Computed values

When the indium vanadium oxide In2V2O7 (Fd-3m) is calculated with r²SCAN+U, the modulus of rigidity is 66 GPa and the Young's modulus E is 179 GPa.
We ran r2SCAN on the zirconium nickel arsenide Zr2Ni2As3 (C2/m) and found that its 4d orbital population per Zr atom (occupied states) is 3.1, its barycentre of the filled part of the Zr 4d band referenced to the Fermi energy is -2.87 eV, its 3d orbital population per Ni atom (occupied states) is 8.9, its barycentre of the filled part of the Ni 3d band referenced to the Fermi energy is -2.12 eV, its 4s orbital population per As atom (occupied states) is 1.6 and its barycentre of the filled part of the As 4s band referenced to the Fermi energy is -11.93 eV.
We ran phonons at Γ and the response to a field (r²SCAN+rVV10) on Hg2GeTe4 (I-4) (temperature: 600, bands: hse06, carriers: electrons, doping: 19) and found that its low-frequency dielectric constant used as input to AMSET is 19.0 and its ħω_po is 12 meV.
When the zinc carbide Zn2C (P63/mmc) (keeping the Al2C lattice) is calculated with PET-MAD-S 1.6 (machine-learned potential), the min. optical phonon freq. at Γ (imag. as negative) is 29.76 cm⁻¹.
We ran HSE06 on the lead tantalum oxide Pb2Ta2O7 (C2) and found that its calculated direct band gap is 3.97 eV.
When AgAl2AsTe2 (I-4m2) is calculated with PBEsol, the bulk elastic modulus is 57 GPa.
We ran r²SCAN+rVV10 with HSE06 band edges on a Sb2TeSe2 (0001)/SrMoO4 (101) junction and found that its valence band offset (film relative to the substrate) is 2.05 eV and its conduction band offset (film relative to the substrate) is -2.63 eV.
We ran r²SCAN + spin-orbit coupling on vacancy-ordered double perovskite Cs2TeI6 (remark: The undoped crystal's own electrons and holes change the coefficient by 10 μV/K or more up to 10¹⁸ per cm³ at 900 K, and the second set's often at heavier doping and lower temperature too. Those values hang on the gap, and on giving electrons and holes the same relaxation time. r2SCAN usually makes a gap too narrow. HSE06 gives these bands a gap of 1.58 eV) and found that its intrinsic conductivity normalised by the relaxation time τ at 900 K is 0.0086 ×10¹⁸ per Ω m s.
When the calcium iridium indium germanide Ca3IrIn3Ge2 (P-62m) is calculated with r2SCAN, the DOS(E_F) is 0.66 per eV per atom.
We ran r2SCAN on InCrSeF2 (P4/mmm) and found that its Cr quadrupolar coupling constant C_Q (absolute value) is 13.7 MHz, its Cr NQR frequency ν_NQR (highest line) is 6.84 MHz, its V_zz(Se) is -9.18 ×10²¹ V/m², its quadrupole asymmetry parameter for selenium is 0.00, its V_zz(F) is 11.4 ×10²¹ V/m² and its quadrupole asymmetry parameter for fluorine is 0.04.
We ran r2SCAN on SnPbGe2Si8 (P1) (+2.4% biaxial strain in the (010) plane, other dimensions held) and found that its min. optical phonon freq. at Γ (imag. as negative) is 63.84 cm⁻¹.
We ran r2SCAN on Nb3Mo2Ru intermetallic (Cmmm) and found that its ⟨V_Bader⟩(Nb) is 14.4 Å^3, its ⟨V_Bader⟩(Mo) is 17.9 Å^3 and its ⟨V_Bader⟩(Ru) is 19.4 Å^3.
We ran BEEF-vdW on Sc3Hf3MnTeSe (P-6) (no spin) (remark: doubtful: it includes the strain energy of another functional's geometry) and found that its total energy relative to the ferromagnetically initialized calculation is 30.78 meV per Mn atom.
When SrPt4As6 (C2/c) is calculated with HSE06 + spin-orbit coupling, the largest principal value of the undoped σ/τ tensor at room temperature is 0.00020 ×10¹⁸ per Ω m s, the largest principal value of the undoped σ/τ tensor at 600 K is 0.069 ×10¹⁸ per Ω m s, the largest principal value of the undoped σ/τ tensor at 900 K is 0.64 ×10¹⁸ per Ω m s, the second-largest eigenvalue of the σ/τ tensor at zero doping and 300 K is 0.00016 ×10¹⁸ per Ω m s, the second-largest eigenvalue of the σ/τ tensor at zero doping and 600 K is 0.057 ×10¹⁸ per Ω m s and the second-largest eigenvalue of the σ/τ tensor at zero doping and 900 K is 0.52 ×10¹⁸ per Ω m s.
When a (120)-oriented surface of zinc fluoride ZnF2 (Pbcn) is calculated with r²SCAN+rVV10, the surface energy per unit area is 0.8 J m-2.
We ran r²SCAN shifted to the HSE06 gap on Cu2ZrTe2S (C2/m) and found that its refractive index extrapolated to infinite wavelength is 3.38, its optical dielectric constant is 11.4, its n at 589 nm is 3.87, its birefringence in the long-wavelength limit is 0.348, its birefringence value (Δn) at λ = 589 nm is 0.603 and its photon energy at which the direct absorption coefficient reaches 1 μm⁻¹ is 1.01 eV.
We ran r2SCAN on GaAl(PO4)2 (C2) (remark: signs depend on the cell's orientation) and found that its EO coefficient r52 is 0.15 pm/V and its EO coefficient r22 is 0.01 pm/V.
When the magnesium manganese fluoride MgMn3F8 (Pm-3m) is calculated with r²SCAN+U, the volume is 11 Å³/atom.
We ran r2SCAN on Np2PON (P3m1) and found that its local magnetic moment on P is -0.18 Bohr magnetons, its local magnetic moment on O is -0.05 Bohr magnetons and its local magnetic moment on N is -0.20 Bohr magnetons.
We ran r2SCAN on La2InGa3 intermetallic (Fmmm) and found that its elastic modulus c11 is 152 GPa, its elastic modulus c12 is 31.2 GPa, its elastic modulus c13 is 43.4 GPa, its elastic modulus c22 is 103 GPa, its elastic modulus c23 is 32.0 GPa and its elastic modulus c33 is 155 GPa.
We ran r²SCAN+rVV10 on TlSrSbI6 (P312) and found that its ⟨V_Bader⟩(Tl) is 33.5 Å^3, its ⟨V_Bader⟩(Sr) is 20.5 Å^3, its ⟨V_Bader⟩(Sb) is 23.2 Å^3 and its ⟨V_Bader⟩(I) is 53.6 Å^3.
We ran r²SCAN+rVV10 on CuBSe2 (110) on top of Ba3W2O9 (01-12) and found that its work of interfacial separation is 0.61 J m-2, its minimum atom–atom distance between film and substrate is 1.41 Å and its interface dipole Δ is 2.10 eV.
When the rubidium palladium phosphide Rb2PdP2 (Cmcm) is calculated with r²SCAN+rVV10, the volume is 28 Å³/atom.
When the barium nickel arsenide BaNiAs (P63/mmc) is calculated with r²SCAN + spin-orbit coupling, the spin-only saturation magnetization μ₀M_s is 0.05 T.
When BaHN (I4mm) is calculated with OFR2, the volume is 17 Å³/atom.
We ran r²SCAN+rVV10 on Tl2InSbBr6 (R3) and found that its V_zz(In) is 0.64 ×10²¹ V/m², its quadrupole asymmetry parameter for indium is 0.00, its In quadrupolar coupling constant C_Q (absolute value) is 12.0 MHz, its In NQR frequency ν_NQR (highest line) is 1.99 MHz, its V_zz(Sb) is -5.90 ×10²¹ V/m² and its quadrupole asymmetry parameter for antimony is 0.00.
When CaAgP (Pnma) (at 600 K) is calculated with r2SCAN, the median heat-carrier MFP is 12 nm, the median heat-carrier speed is 2.3 km/s and the median lifetime of heat-carrying phonons is 5.2 ps.
We ran r2SCAN on Na2LiBN2 (C2/m) and found that its m_h* along b is 1.0 mₑ, its hole effective mass at 16° from the a axis is 2.7 mₑ and its hole eff. mass (16° from ab-plane normal) is 11 mₑ.
When a substitutional antimony impurity at the sulfur site (site 3 of 3) in In7GaSe5S3 (P3m1) (substituted fraction x = 1/12) is calculated with r²SCAN+D3(BJ)-ATM, the net μ_spin per cell is 0.997 Bohr magnetons and the largest local magnetic moment (spin contribution) is 0.218 Bohr magnetons.
When a (100)-oriented surface of lanthanum nickel telluride La5NiTe2 (Pbam) (8.1 Å slab) is calculated with PBEsol, the surface energy per unit area is 0.8 J m-2.
When Sn(BF4)F (Cc) is calculated with r²SCAN+rVV10, the distance to the convex hull is 0.0 meV/atom, the cohesive energy of the solid is 4.86 eV atom⁻¹, the mass density is 3.81 g/cm3 and the formation energy per atom including spin-orbit coupling is -2.826 eV atom⁻¹.
When CeTeO5 (C2/c) is calculated with HSE06, the calculated direct band gap is 3.11 eV.